When ilmenite-type ZnGeO3 (R-3) is calculated with r²SCAN, the coefficient of thermal expansion (CTE) in the a direction at 300 K is 6.3 ×10⁻⁶ K⁻¹, the linear thermal expansion coefficient α_b at 300 K is 6.3 ×10⁻⁶ K⁻¹ and the linear thermal expansion coefficient along the c axis at 300 K is 12.7 ×10⁻⁶ K⁻¹.

When β-MoSi2 is calculated with r²SCAN, the coefficient of thermal expansion (CTE) in the a direction at 300 K is 8.2 ×10⁻⁶ K⁻¹, the linear thermal expansion coefficient α_b at 300 K is 8.2 ×10⁻⁶ K⁻¹ and the linear thermal expansion coefficient along the c axis at 300 K is 5.1 ×10⁻⁶ K⁻¹. When MoSi2 (C11b, I4/mmm) is measured, the linear thermal expansion coefficient is 9.4 10⁻⁶/K (single crystal, along c, 300 K). When MoSi2 (tetragonal, I4/mmm) is measured, the linear thermal expansion coefficient is 8.25 10⁻⁶/K (in the basal plane, 293 to 1343 K).

We ran r²SCAN on CaLu2O4 (Pnma) and found that its coefficient of thermal expansion (CTE) in the a direction at 300 K is 18.9 ×10⁻⁶ K⁻¹, its linear thermal expansion coefficient α_b at 300 K is 8.6 ×10⁻⁶ K⁻¹ and its linear thermal expansion coefficient along the c axis at 300 K is 6.4 ×10⁻⁶ K⁻¹.

When BaAl2O(BO3)2 (R32) is calculated with r²SCAN, the coefficient of thermal expansion (CTE) in the a direction at 300 K is -0.1 ×10⁻⁶ K⁻¹, the linear thermal expansion coefficient α_b at 300 K is -0.1 ×10⁻⁶ K⁻¹ and the linear thermal expansion coefficient along the c axis at 300 K is -6.1 ×10⁻⁶ K⁻¹.

When h-ZrRuP is calculated with r²SCAN, the coefficient of thermal expansion (CTE) in the a direction at 300 K is 9.3 ×10⁻⁶ K⁻¹, the linear thermal expansion coefficient α_b at 300 K is 9.3 ×10⁻⁶ K⁻¹ and the linear thermal expansion coefficient along the c axis at 300 K is 6.6 ×10⁻⁶ K⁻¹.

When MgMnGe (P4/nmm) is calculated with r²SCAN, the coefficient of thermal expansion (CTE) in the a direction at 300 K is 16.6 ×10⁻⁶ K⁻¹, the linear thermal expansion coefficient α_b at 300 K is 16.6 ×10⁻⁶ K⁻¹ and the linear thermal expansion coefficient along the c axis at 300 K is 16.2 ×10⁻⁶ K⁻¹.

We ran r²SCAN on famatinite Cu3SbS4 (I-42m) and found that its coefficient of thermal expansion (CTE) in the a direction at 300 K is 11.7 ×10⁻⁶ K⁻¹, its linear thermal expansion coefficient α_b at 300 K is 11.7 ×10⁻⁶ K⁻¹ and its linear thermal expansion coefficient along the c axis at 300 K is 11.8 ×10⁻⁶ K⁻¹.

When C40 WSi2 is calculated with r²SCAN, the coefficient of thermal expansion (CTE) in the a direction at 300 K is 8.4 ×10⁻⁶ K⁻¹, the linear thermal expansion coefficient α_b at 300 K is 8.4 ×10⁻⁶ K⁻¹ and the linear thermal expansion coefficient along the c axis at 300 K is 4.4 ×10⁻⁶ K⁻¹. In experiments on WSi2 (I4/mmm), the linear thermal expansion coefficient is 11.3 10⁻⁶/K (along c). In experiments on WSi2 (tetragonal, I4/mmm), the linear thermal expansion coefficient is 7.5 10⁻⁶/K (single crystal, in the basal plane, 293 to 1073 K).

When SrPd2Si2 (I4/mmm) is calculated with r²SCAN, the coefficient of thermal expansion (CTE) in the a direction at 300 K is 19.6 ×10⁻⁶ K⁻¹, the linear thermal expansion coefficient α_b at 300 K is 19.6 ×10⁻⁶ K⁻¹ and the linear thermal expansion coefficient along the c axis at 300 K is 1.6 ×10⁻⁶ K⁻¹.